First-principles data

With HSE06, we obtain for RbCuPaTe<sub>3</sub> (Cmcm, #63) a computed least direct gap of 1.89 eV.
With r2SCAN, we obtain for Na<sub>2</sub>MgCuH<sub>5</sub> (Cmc2<sub>1</sub>, #36) a computed least direct gap of 3.07 eV.